Computed values

[r²SCAN] Hf3PSe3 (I4_132): V_zz at the Hf nucleus = -4.98 ×10²¹ V/m², hafnium electric field gradient (EFG) asymmetry parameter = 0.69, Hf quadrupolar coupling magnitude = 406 MHz, highest ν_NQR(Hf) = 82.7 MHz, V_zz at the P nucleus = -0.164 ×10²¹ V/m², phosphorus electric field gradient (EFG) asymmetry parameter = 0.00
[r2SCAN+rVV10] ordered In0.5Al0.5Se (I4/mcm): V_zz at the In nucleus = -23.5 ×10²¹ V/m², indium electric field gradient (EFG) asymmetry parameter = 0.00, In quadrupolar coupling magnitude = 439 MHz, highest ν_NQR(In) = 73.2 MHz, V_zz at the Al nucleus = -0.37 ×10²¹ V/m², aluminum electric field gradient (EFG) asymmetry parameter = 0.00
[r²SCAN] Ag4ZnF7 (C2/m): V_zz at the Zn nucleus = 3.77 ×10²¹ V/m², zinc electric field gradient (EFG) asymmetry parameter = 0.94, Zn quadrupolar coupling magnitude = 11.1 MHz, highest ν_NQR(Zn) = 2.97 MHz
[r2SCAN+rVV10] C16H19BrO2S (P-1): V_zz at the S nucleus = -18.8 ×10²¹ V/m², sulfur electric field gradient (EFG) asymmetry parameter = 0.30, S quadrupolar coupling magnitude = 31.5 MHz, highest ν_NQR(S) = 16.0 MHz, V_zz at the Br nucleus = 73.3 ×10²¹ V/m², bromine electric field gradient (EFG) asymmetry parameter = 0.02
[r2SCAN+rVV10] C11H6ClN4O3Re (P-1): V_zz at the Re nucleus = 14.3 ×10²¹ V/m², rhenium electric field gradient (EFG) asymmetry parameter = 0.22, Re quadrupolar coupling magnitude = 670 MHz, highest ν_NQR(Re) = 199 MHz, V_zz at the Cl nucleus = 13.5 ×10²¹ V/m², chlorine electric field gradient (EFG) asymmetry parameter = 0.15
[r2SCAN+rVV10] Pb(H2SO4)(HSO4)2 (P-1): V_zz at the Pb nucleus = -4.68 ×10²¹ V/m², lead electric field gradient (EFG) asymmetry parameter = 0.60
[r²SCAN] Zr5Ga2Si (I4/mcm): V_zz at the Ga nucleus = -4.62 ×10²¹ V/m², gallium electric field gradient (EFG) asymmetry parameter = 0.68, Ga quadrupolar coupling magnitude = 19.1 MHz, highest ν_NQR(Ga) = 10.3 MHz, V_zz at the Si nucleus = 0.76 ×10²¹ V/m², silicon electric field gradient (EFG) asymmetry parameter = 0.00
[r²SCAN] Hf3Fe2Ag (P4/mmm): V_zz at the Fe nucleus = 0.84 ×10²¹ V/m², iron electric field gradient (EFG) asymmetry parameter = 0.00, V_zz at the Ag nucleus = -5.35 ×10²¹ V/m², silver electric field gradient (EFG) asymmetry parameter = 0.00